Computed values

| Formula | Theory | Remark | Result |
|---|---|---|---|
| Ga₀.₈Y₀.₂O₁.₅/GaN | r2SCAN with hybrid band edges | a learned potential made the glass; this method failed a lab check: barrier for electrons | conduction band offset (CBO, the insulator relative to the semiconductor) 0.724 eV |
| Ta₅Si₃(110) (I4/mcm)/TeO₂(110) (P4₁2₁2) | r2SCAN+rVV10 with HSE06 band edges | this method failed a lab check: a barrier's change between two metals on one substrate | electron barrier height 2.12 eV; hole barrier height 2.01 eV |
| La2Sb on Si(111) | r2SCAN with HSE06 band edges | this method failed its lab check | electron barrier height 0.25 eV; hole barrier height 0.87 eV |
| film of TaB on c-BN(001) | r2SCAN with HSE06 band edges | this method failed its lab check | electron barrier height 2.75 eV; hole barrier height 3.04 eV |
| 1L phosphorene/TaN(100) interface | r2SCAN+rVV10 with HSE06 band edges | the sheet didn't stay whole; this method failed a lab check: a barrier's change between two contacts, against spectra | electron barrier height 0.387 eV; hole barrier height 1.13 eV |
| Al₀.₆Ta₀.₄O₁.₉/GaN | r2SCAN with hybrid band edges | a learned potential made the glass; this method failed a lab check: barrier for electrons | conduction band offset (CBO, the insulator relative to the semiconductor) 2.06 eV |
| Pm-3m Sc3InN(100) on Ibam Ba2ZnBi2(010) | r2SCAN+rVV10 with HSE06 band edges | this method failed a lab check: a barrier's change between two metals on one substrate | electron barrier height 0.12 eV; hole barrier height -0.08 eV |
| In(101) (I4/mmm)/CdBr₂(0001) (P6₃mc) [4H polytype] | r2SCAN+rVV10 with HSE06 band edges | this method failed a lab check: a barrier's change between two metals on one substrate | electron barrier height 0.15 eV; hole barrier height 3.74 eV |
| PrMg(110) (Pm3̄m)/In₆S₇(101) (P2₁/m) | r2SCAN+rVV10 with HSE06 band edges | this method failed a lab check: a barrier's change between two metals on one substrate; 4f levels left out | electron barrier height -0.09 eV; hole barrier height 0.80 eV |
| film of HfW₂ on BAs(001) | r2SCAN with HSE06 band edges | this method failed its lab check | electron barrier height 0.95 eV; hole barrier height 0.81 eV |
| RhO2 on 4H-SiC(000-1) | r2SCAN with HSE06 band edges | this method failed its lab check | electron barrier height 2.44 eV; hole barrier height 0.70 eV |
| CuPd(110) bonded to Hf-terminated SrHfO₃(010) | r2SCAN+rVV10 with HSE06 band edges | - | electron barrier height 2.90 eV |
| V on c-BN(001) | r2SCAN with HSE06 band edges | this method failed its lab check | electron barrier height 2.87 eV; hole barrier height 2.91 eV |
| film of Tm on 4H-SiC(0001) | r2SCAN with HSE06 band edges | this method failed its lab check; 4f levels left out | electron barrier height 1.34 eV; hole barrier height 1.79 eV |
| film of ScCo on InP(110) | r2SCAN with HSE06 band edges | this method failed its lab check | electron barrier height 0.15 eV; hole barrier height 1.18 eV |
| Zr on AlGaSb2(110) | r2SCAN with HSE06 band edges | this method failed a lab check: a barrier's change between two contacts on one III–V crystal; this method failed a lab check: a barrier's change between two nitrides or other such compounds on Si or Ge | electron barrier height 0.463 eV; hole barrier height 0.385 eV |
| NbSn2 on 6H-SiC(0001) | r2SCAN with HSE06 band edges | this method failed its lab check | electron barrier height 0.38 eV; hole barrier height 2.53 eV |
| CaAg on diamond(001) | r2SCAN with HSE06 band edges | this method failed its lab check | electron barrier height 4.23 eV; hole barrier height 1.06 eV |
| Cu(001) bonded to Y₂O₃(110) | r2SCAN+rVV10 with HSE06 band edges | - | electron barrier height 2.28 eV |
| monolayer ZrS2 on ZrC(100) | r2SCAN+rVV10 with HSE06 band edges | this method failed a lab check: a barrier's change between two contacts, against spectra | electron barrier height 0.268 eV; hole barrier height 1.718 eV |
| W(110) on YOF(0001) (rhombohedral oxyfluoride structure) | r2SCAN+rVV10 with HSE06 band edges | - | electron barrier height 2.77 eV |
| 1L ZrSe₃/Pt(111) interface | r2SCAN+rVV10 with HSE06 band edges | the sheet didn't stay whole; this method failed a lab check: a barrier's change between two contacts, against spectra | electron barrier height 0.337 eV; hole barrier height 0.887 eV |
| Pb(111) bonded to layered boron nitride-type BN(0001) | r2SCAN+rVV10 with HSE06 band edges | - | electron barrier height 2.51 eV |
| TaN(100) (Fm3̄m)/SrTiO₃(100) (Pm3̄m) | r2SCAN+rVV10 with HSE06 band edges | this method failed a lab check: a barrier's change between two metals on one substrate | electron barrier height 0.05 eV; hole barrier height 3.29 eV |
| film of Hf on CdZnTe₂(001) | r2SCAN with HSE06 band edges | this method failed a lab check: a barrier's change between two contacts on one III–V crystal; this method failed a lab check: a barrier's change between two nitrides or other such compounds on Si or Ge | electron barrier height 0.57 eV; hole barrier height 0.91 eV |
| film of ZrIr₂ on 4H-SiC(0001) | r2SCAN with HSE06 band edges | this method failed its lab check | electron barrier height 1.60 eV; hole barrier height 1.53 eV |
| Nb₂GaC(101̄0) (P6₃/mmc)/SrBi₂O₄(100) (C2/m) | r2SCAN+rVV10 with HSE06 band edges | this method failed a lab check: a barrier's change between two metals on one substrate | electron barrier height 0.28 eV; hole barrier height 3.26 eV |
| YPb3 on Ge(001) | r2SCAN with HSE06 band edges | this method failed its lab check | electron barrier height 0.23 eV; hole barrier height 0.42 eV |
| VIr3 on AlGaN2(0001) | r2SCAN with HSE06 band edges | this method failed its lab check | electron barrier height 2.58 eV; hole barrier height 1.61 eV |
| film of HfNi₂Ga on CdS(0001̄) | r2SCAN with HSE06 band edges | this method failed its lab check | electron barrier height 0.41 eV; hole barrier height 1.76 eV |
| Ag(001) on AlF3(01−12) (rhombohedral trifluoride structure) | r2SCAN+rVV10 with HSE06 band edges | - | electron barrier height 1.97 eV |
| Er3Si5 on InP(110) | r2SCAN with HSE06 band edges | this method failed a lab check: a barrier's change between two contacts on one III–V crystal; this method failed a lab check: a barrier's change between two nitrides or other such compounds on Si or Ge; 4f levels left out | electron barrier height 0.420 eV; hole barrier height 0.916 eV |